DFT results

Task: estimate the r²SCAN result for In1 La1 O6 Te1 [P-31c].
Answer: quadrupole coupling size (O) 6.24 MHz and highest NQR line (O) 1.76 MHz

Q: What does r²SCAN give for the (100) surface of Na2ZnSnSe4 [I-4]?
A: The surface energy is 0.33 J/m².

Task: estimate the r2SCAN+U result for CsFe(SO4)2 [P-3] (at 300 K).
Answer: cubic forces at classical thermal displacements percent of harmonic 14

Task: estimate the r²SCAN result for Mn1 Na4 S8 Y3 [R-3m].
Answer: net moment 0.25 μB per atom

Q: What does HSE06 give for MgCaTe2 [P4/mmm]?
A: The computed band gap is 0.76 eV.

Task: estimate the HSE06 result for Rb2 S4 W1(101) [Pnma] (top layer 2 S, then Rb, from the bulk band edges).
Answer: surface ionization energy 5.98 eV

Q: What does HSE06 give for Ca1 Hg1 O2 [C2/m]?
A: The computed band gap is 3.90 eV.

Task: estimate the HSE06+D3 result for Cl3 Li1 Pb1 [Cmc2_1].
Answer: volume 26.1 Å³ per atom

Q: What does r²SCAN give for a largely disordered NbTl/a-Al2O3 gate stack (remark: a learned potential made the glass)?
A: The work function of the parted electrode is 3.840 eV and the unrelaxed work of separation is 0.949 J/m².

Q: What does r²SCAN give for Al5 Fe4 W1 [P4/mmm]?
A: The log moment slope with log volume is 1.00 and the hydrostatic bulk modulus is 150 GPa.

Q: What does r2SCAN and r2SCAN+rVV10 give for Be1 Cd1 Te2 [Cm] (remark: signs depend on the cell's orientation)?
A: The ions' part of the Pockels coefficient (r11) is -0.31 pm/V, the ions' part of the Pockels coefficient (r42) is 0.73 pm/V, the ions' part of the Pockels coefficient (r31) is 0.28 pm/V, the ions' part of the Pockels coefficient (r33) is -0.24 pm/V, the ions' part of the Pockels coefficient (r53) is -0.05 pm/V and the ions' part of the Pockels coefficient (r23) is -0.40 pm/V.

Q: What does r²SCAN give for Mg14 Nb1 Zn1 [P-6m2]?
A: The states at the Fermi level per eV per atom of its element (Nb 4d) is 1.54 and the states at the Fermi level per eV per atom of its element (Zn 3d) is 0.004.